DFT results

Crystal & Symmetry & Theory & Remark & Result \\
\hline
Cd$_2$Hg$_2$SeTe$_3$ & R3m, #160 & PET-OMAD-S (machine-learned potential) & - & cell volume V (hexagonal axes) 788.6 Å³; number of formula units Z 3; volume per atom 32.86 Å³ \\
CaPd2SiP & I4mm & r2SCAN & - & unit cell volume 169.1 Å³; number of atoms in the cell 10 \\
demicheleite-(Cl) (bismuth thiochloride) & - & CHGNet 0.3.0+D3(BJ) (machine-learned potential) & doubtful: it relaxed to a cell whose proportions differ from the given one's by over 8% & unit-cell volume 282.8 Å³; number of atoms in the cell 12; volume per atom 23.57 Å³ \\
Sr$_2$WCO$_6$ & P$\bar{1}$, #2 & HSE06 & - & volume of the conventional unit cell 120.0 Å³; number of atoms in the cell 10 \\
post-perovskite MgGeO3 & Cmcm & rigid-ion Morse (force field) & - & conventional cell volume (Z = 4) 187.9 Å³; volume per atom 9.395 Å³ \\
Ti$_2$NbV$_2$Fe & C2/m, #12 & HSE06 & - & unit cell volume (12 atoms) 177.9 Å³ \\
Zn$_4$O$_3$S & I$\bar{4}$2m, #121 & r2SCAN & - & cell volume (Z = 2) 215.4 Å³; volume per atom 13.46 Å³ \\
carbon dioxide & C2, #5 & PW91 & - & unit cell volume 224.4 Å³; number of formula units Z 8; volume per atom 9.350 Å³ \\
Ba$_2$TmGaSe$_5$ & Cmc2$_1$, #36 & r²SCAN+rVV10 & - & unit cell volume 1033 Å³; number of formula units Z 4 \\
Al2Ga2P2AsSb & Pmm2 & r2SCAN & - & conventional cell volume 183.9 Å³; number of atoms in the cell 8 \\
Y$_2$Mn$_2$O$_3$S$_3$ & P$\bar{4}$m2, #115 & PBEsol & - & unit cell volume (Z = 1) 156.3 Å³; volume per atom 15.63 Å³ \\
Cd$_2$HgMgS$_4$ & R3m, #160 & PBEsol & - & unit cell volume (hexagonal axes) 583.6 Å³; number of atoms in the cell 24; volume per atom 24.32 Å³ \\
NbGeSb & P4/nmm, #129 & PET-OMat-S (machine-learned potential) & - & unit cell volume 117.1 Å³; number of atoms in the cell 6; volume per atom 19.51 Å³ \\
HfZr$_3$Ti$_3$Mg & P3m1, #156 & PET-MAD-S 1.6 (machine-learned potential) & - & unit-cell volume (Z = 2) 335.1 Å³; volume per atom 20.94 Å³ \\
Tl$_2$AlInSe$_4$ & I$\bar{4}$2m, #121 & PBEsol & - & unit cell volume 418.2 Å³; number of formula units Z 2 \\
RbNp$_2$Br$_7$ & Cmmm, #65 & r²SCAN+rVV10 & - & unit cell volume 1446 Å³; number of formula units Z 4 \\
MgYPdCu & F$\bar{4}$3m, #216 & r2SCAN & - & cell volume V (Z = 4) 298.1 Å³ \\
Ge5C3 & P-43m & SCAN & - & unit cell volume 116.3 Å³; number of formula units Z 1 \\
Ta$_2$SbO$_7$F & Cmmm, #65 & PBEsol & - & volume of the conventional unit cell 264.9 Å³; number of formula units Z 2 \\
TiIr$_7$ & Fm$\bar{3}$m, #225 & GFN1-xTB (tight binding) & - & cell volume V (32 atoms) 478.6 Å³ \\
Ca2Pd2Zn & Immm & BLYP & - & unit-cell volume (10 atoms) 224.8 Å³ \\
Ni2AgAl & Fm-3m & LDA & - & volume of the unit cell (Z = 4) 195.7 Å³ \\
inverse spinel diiron nickel tetraoxide & P4$_1$22, #91 & r2SCAN & - & conventional cell volume (28 atoms) 286.2 Å³ \\
TaNb$_2$Co$_8$Al & R3m, #160 & MACE-MPA-0 (machine-learned potential) & - & unit cell volume (hexagonal axes) 450.1 Å³; number of formula units Z 3 \\